[r2SCAN+U] orthorhombic MnO (Iba2): unit cell volume = 444.5 Å³, number of formula units Z = 16
[r2SCAN] monoclinic K3Cr11S18 (C2/m): conventional cell volume = 1209 Å³, number of formula units Z = 2
[r2SCAN] orthorhombic TiV2Ga (Cmcm): unit cell volume = 236.5 Å³, number of atoms in the cell = 16
[r2SCAN] wurtzite HgTe (P63mc): conventional cell volume (Z = 2) = 142.2 Å³, volume per atom = 35.54 Å³
[HISS+SOC] hexagonal Hf6Sb2As (P-62m): unit cell volume = 185.8 Å³, number of atoms in the cell = 9, volume per atom = 20.65 Å³
[r2SCAN] rhombohedral La4Zn2Ga (R-3m): unit cell volume (hexagonal axes, Z = 3) = 607.7 Å³
[r2SCAN] Hf2Te (C2/m): unit cell volume = 577.2 Å³, number of formula units Z = 8
[MS2] rhombohedral Ca7Nb2O12 (R32): unit cell volume (hexagonal axes) = 848.6 Å³, number of formula units Z = 3, volume per atom = 13.47 Å³
[r2SCAN] hexagonal Ca6InN5 (P6_3/mcm): unit-cell volume = 444.7 Å³, number of atoms in the cell = 24
[r2SCAN] tetragonal V4Si5As3 (P4mm): volume of the conventional unit cell = 168.7 Å³, number of formula units Z = 1
[HSE06] rhombohedral Pb2CdSnSe4 (R-3m): cell volume (hexagonal axes) = 652.2 Å³, number of formula units Z = 3
[PET-MAD-S 1.6 (machine-learned potential)] rock-salt LaSe (Fm-3m): volume of the unit cell = 227.1 Å³, number of atoms in the cell = 8, volume per atom = 28.39 Å³